DFT results

[DFT (r2SCAN)] Hf2Ru3Ti (P4/mmm, no. 123): 5d-projected electron count per Hf site in the occupied bands = 2.9, centroid of the occupied Hf 5d PDOS (EF = 0) = -3.13 eV, 3d-projected electron count per Ti site in the occupied bands = 2.7, centroid of the occupied Ti 3d PDOS (EF = 0) = -2.69 eV, 4d-projected electron count per Ru site in the occupied bands = 7.4, centroid of the occupied Ru 4d PDOS (EF = 0) = -2.94 eV
[DFT (r2SCAN)] CaLi2S4Th (P2/m, no. 10): 6d-projected electron count per Th site in the occupied bands = 2.3, 5f-projected electron count per Th site in the occupied bands = 0.7, mean energy of the filled thorium 5f states measured from the valence band edge = -1.10 eV, 3p-projected electron count per S site in the occupied bands = 5.0, mean energy of the filled sulfur 3p states measured from the valence band edge = -1.49 eV
[DFT (r2SCAN)] Sc5ZrGa6 (Cmmm): 4p-projected electron count per Ga site in the occupied bands = 2.3, centroid of the occupied Ga 4p PDOS (EF = 0) = -2.93 eV
[DFT (r2SCAN)] K2O6PtRh2 (C2/m, no. 12): 2p-projected electron count per O site in the occupied bands = 4.9, mean energy of the filled oxygen 2p states measured from the valence band edge = -4.35 eV
[DFT (r2SCAN)] double perovskite NbO6Sr2Yb: 5d-projected electron count per Yb site in the occupied bands = 1.3, mean energy of the filled ytterbium 5d states measured from the valence band edge = -2.93 eV, 4f-projected electron count per Yb site in the occupied bands = 13, mean energy of the filled ytterbium 4f states measured from the valence band edge = -1.24 eV, 4d-projected electron count per Nb site in the occupied bands = 2.5, mean energy of the filled niobium 4d states measured from the valence band edge = -3.89 eV
[DFT (r2SCAN)] CdFrLiO2 (C2/m, no. 12): 4d-projected electron count per Cd site in the occupied bands = 10, mean energy of the filled cadmium 4d states measured from the valence band edge = -6.77 eV, 2p-projected electron count per O site in the occupied bands = 5.4, mean energy of the filled oxygen 2p states measured from the valence band edge = -1.22 eV
[r2SCAN+rVV10] C6H20CuN4O6 (P-1, no. 2): 2p-projected electron count per C site in the occupied bands = 2.5, mean energy of the filled carbon 2p states measured from the valence band edge = -6.27 eV, 2p-projected electron count per O site in the occupied bands = 4.8, mean energy of the filled oxygen 2p states measured from the valence band edge = -4.26 eV
[DFT (r2SCAN)] Rb2PdCl2F4 (I4/mmm): 2p-projected electron count per F site in the occupied bands = 5.6, mean energy of the filled fluorine 2p states measured from the valence band edge = -2.66 eV
[r2SCAN+U] AlLa2O6V (P2_1/c, no. 14): 3d-projected electron count per V site in the occupied bands = 3.1, mean energy of the filled vanadium 3d states measured from the valence band edge = -2.40 eV, 2p-projected electron count per O site in the occupied bands = 4.9, mean energy of the filled oxygen 2p states measured from the valence band edge = -3.99 eV
[r2SCAN+U] AuCd2O6Pu (C2/m, no. 12): 4d-projected electron count per Cd site in the occupied bands = 9.9, mean energy of the filled cadmium 4d states measured from the valence band edge = -7.33 eV, 5d-projected electron count per Au site in the occupied bands = 8.7, mean energy of the filled gold 5d states measured from the valence band edge = -4.12 eV, 6d-projected electron count per Pu site in the occupied bands = 1.6, mean energy of the filled plutonium 6d states measured from the valence band edge = -4.14 eV
[DFT (r2SCAN)] BiLi4S8Sc3 (R-3m, no. 166): 6s-projected electron count per Bi site in the occupied bands = 2.0, mean energy of the filled bismuth 6s states measured from the valence band edge = -9.52 eV, 6p-projected electron count per Bi site in the occupied bands = 2.1, 3d-projected electron count per Sc site in the occupied bands = 1.6, 3p-projected electron count per S site in the occupied bands = 5.0, mean energy of the filled sulfur 3p states measured from the valence band edge = -2.37 eV
[r2SCAN+rVV10] F8O5Sb6 (P1, no. 1): 2p-projected electron count per F site in the occupied bands = 5.6, mean energy of the filled fluorine 2p states measured from the valence band edge = -4.02 eV
[DFT (r2SCAN)] AcNbO6Sr2 (P2_1/c, no. 14): 2p-projected electron count per O site in the occupied bands = 5.0, mean energy of the filled oxygen 2p states measured from the valence band edge = -1.61 eV
[r2SCAN+rVV10] Fr2S3Zr (Cmcm, no. 63): 4d-projected electron count per Zr site in the occupied bands = 2.7, 3p-projected electron count per S site in the occupied bands = 4.9, mean energy of the filled sulfur 3p states measured from the valence band edge = -1.48 eV
[DFT (r2SCAN)] Y3MnGa3Ge2 (P-62m): 4d-projected electron count per Y site in the occupied bands = 2.2, centroid of the occupied Y 4d PDOS (EF = 0) = -2.69 eV, 3d-projected electron count per Mn site in the occupied bands = 5.7, centroid of the occupied Mn 3d PDOS (EF = 0) = -2.98 eV, 4s-projected electron count per Ga site in the occupied bands = 1.1, centroid of the occupied Ga 4s PDOS (EF = 0) = -6.82 eV
[DFT (r2SCAN)] Mg3Pd2Ti (Fd-3m, no. 227): 3d-projected electron count per Ti site in the occupied bands = 3.0, centroid of the occupied Ti 3d PDOS (EF = 0) = -1.95 eV, 4d-projected electron count per Pd site in the occupied bands = 9.4, centroid of the occupied Pd 4d PDOS (EF = 0) = -3.64 eV
[DFT (r2SCAN)] As4Fe3Ni (Pm, no. 6): 3d-projected electron count per Fe site in the occupied bands = 6.9, centroid of the occupied Fe 3d PDOS (EF = 0) = -2.66 eV, 3d-projected electron count per Ni site in the occupied bands = 8.8, centroid of the occupied Ni 3d PDOS (EF = 0) = -2.61 eV, 4s-projected electron count per As site in the occupied bands = 1.7, centroid of the occupied As 4s PDOS (EF = 0) = -12.09 eV
[r2SCAN+U] FeMg2O6W (P2_1/c, no. 14): 3d-projected electron count per Fe site in the occupied bands = 6.2, mean energy of the filled iron 3d states measured from the valence band edge = -3.22 eV, 5d-projected electron count per W site in the occupied bands = 3.0, mean energy of the filled tungsten 5d states measured from the valence band edge = -5.87 eV, 2p-projected electron count per O site in the occupied bands = 5.1, mean energy of the filled oxygen 2p states measured from the valence band edge = -3.94 eV
[r2SCAN+rVV10] C24H16Cd2N14O6 (P-1, no. 2): 2p-projected electron count per N site in the occupied bands = 3.2, mean energy of the filled nitrogen 2p states measured from the valence band edge = -4.66 eV, 1s-projected electron count per H site in the occupied bands = 0.7, mean energy of the filled hydrogen 1s states measured from the valence band edge = -6.13 eV
[DFT (r2SCAN)] GaLa4Ni (C2/c, no. 15): 5d-projected electron count per La site in the occupied bands = 2.3, centroid of the occupied La 5d PDOS (EF = 0) = -1.35 eV, 4f-projected electron count per La site in the occupied bands = 0.1, centroid of the occupied La 4f PDOS (EF = 0) = -1.13 eV, 3d-projected electron count per Ni site in the occupied bands = 8.8, centroid of the occupied Ni 3d PDOS (EF = 0) = -2.16 eV
[DFT (r2SCAN)] MgO6TeZr (P-31c, no. 163): 4d-projected electron count per Zr site in the occupied bands = 1.7, mean energy of the filled zirconium 4d states measured from the valence band edge = -3.08 eV, 5s-projected electron count per Te site in the occupied bands = 0.7, mean energy of the filled tellurium 5s states measured from the valence band edge = -9.03 eV, 5p-projected electron count per Te site in the occupied bands = 1.2, mean energy of the filled tellurium 5p states measured from the valence band edge = -5.21 eV
[DFT (r2SCAN)] Hf2In3N3Zr4 (C2/c, no. 15): 5p-projected electron count per In site in the occupied bands = 2.2, centroid of the occupied In 5p PDOS (EF = 0) = -2.90 eV, 2p-projected electron count per N site in the occupied bands = 4.0, centroid of the occupied N 2p PDOS (EF = 0) = -5.59 eV
[DFT (r2SCAN)] AuIr5Y6 (Cmmm, no. 65): 4d-projected electron count per Y site in the occupied bands = 2.1, centroid of the occupied Y 4d PDOS (EF = 0) = -2.89 eV, 5d-projected electron count per Ir site in the occupied bands = 8.1, centroid of the occupied Ir 5d PDOS (EF = 0) = -2.56 eV, 5d-projected electron count per Au site in the occupied bands = 9.6, centroid of the occupied Au 5d PDOS (EF = 0) = -5.38 eV
[DFT (r2SCAN)] La2ZnPdO6 (P21/c): 5d-projected electron count per La site in the occupied bands = 1.1, mean energy of the filled lanthanum 5d states measured from the valence band edge = -2.81 eV, 4f-projected electron count per La site in the occupied bands = 0.2, mean energy of the filled lanthanum 4f states measured from the valence band edge = -1.87 eV, 3d-projected electron count per Zn site in the occupied bands = 9.9, mean energy of the filled zinc 3d states measured from the valence band edge = -4.86 eV
[DFT (r2SCAN)] Ag2CuIn3La3 (P-62m, no. 189): 5d-projected electron count per La site in the occupied bands = 2.2, centroid of the occupied La 5d PDOS (EF = 0) = -2.04 eV, 4f-projected electron count per La site in the occupied bands = 0.2, centroid of the occupied La 4f PDOS (EF = 0) = -1.50 eV, 3d-projected electron count per Cu site in the occupied bands = 9.7, centroid of the occupied Cu 3d PDOS (EF = 0) = -3.11 eV
[DFT (r2SCAN)] Mn2Te4Ti (C2/m, no. 12): 5p-projected electron count per Te site in the occupied bands = 4.7, centroid of the occupied Te 5p PDOS (EF = 0) = -3.19 eV
[DFT (r2SCAN)] LaPdCu2 (Cmcm): 3d-projected electron count per Cu site in the occupied bands = 9.7, centroid of the occupied Cu 3d PDOS (EF = 0) = -2.83 eV
[DFT (r2SCAN)] Al2PdZr6 (P-62m, no. 189): 4d-projected electron count per Zr site in the occupied bands = 3.0, centroid of the occupied Zr 4d PDOS (EF = 0) = -1.43 eV, 4d-projected electron count per Pd site in the occupied bands = 9.1, centroid of the occupied Pd 4d PDOS (EF = 0) = -4.27 eV, 3p-projected electron count per Al site in the occupied bands = 2.3, centroid of the occupied Al 3p PDOS (EF = 0) = -1.97 eV
[DFT (r2SCAN)] AgMg2Y (Cmcm, no. 63): 4d-projected electron count per Y site in the occupied bands = 2.5, centroid of the occupied Y 4d PDOS (EF = 0) = -1.49 eV, 4d-projected electron count per Ag site in the occupied bands = 9.8, centroid of the occupied Ag 4d PDOS (EF = 0) = -5.54 eV
[DFT (r2SCAN)] BaIn6Pd6 (Immm, no. 71): 5p-projected electron count per In site in the occupied bands = 2.0, centroid of the occupied In 5p PDOS (EF = 0) = -3.25 eV
[DFT (r2SCAN)] Pb3(AsO4)2 (R-3m): 4p-projected electron count per As site in the occupied bands = 1.2, mean energy of the filled arsenic 4p states measured from the valence band edge = -4.69 eV, 2p-projected electron count per O site in the occupied bands = 5.0, mean energy of the filled oxygen 2p states measured from the valence band edge = -2.45 eV
[DFT (r2SCAN)] AlLuO3 (Imma, no. 74): 5d-projected electron count per Lu site in the occupied bands = 1.2, mean energy of the filled lutetium 5d states measured from the valence band edge = -2.86 eV, 4f-projected electron count per Lu site in the occupied bands = 14, mean energy of the filled lutetium 4f states measured from the valence band edge = -2.08 eV, 3p-projected electron count per Al site in the occupied bands = 0.7, mean energy of the filled aluminum 3p states measured from the valence band edge = -4.00 eV